First-principles data

formula, space group, theory, remark, magnetic moment [μB/formula unit]
La3Co2C3, P21/c, r²SCAN, -, 0.00
SmNi3B2, P6/mmm, PBEsol, another spin order may be lower, 5.86